Simulation summary

With PBE+U, we obtain for MnZn2VF10 (space group P21/c) a volume of the conventional unit cell of 374.4 Å³ and a number of formula units Z of 2.

With PBE+U, we obtain for LiVTaO4 (space group P4_322, tetragonal) a volume of the conventional unit cell of 330.7 Å³ and a number of formula units Z of 4.

Calculations on PdSi4 (space group Ccce, orthorhombic) with r2SCAN meta-GGA yield a volume of the conventional unit cell (Z = 4) of 305.0 Å³ and a volume per atom of 15.25 Å³.

With HSE06+D3(BJ), we obtain for 3R-indium monoselenide a volume of the conventional unit cell (hexagonal axes, Z = 6) of 337.3 Å³.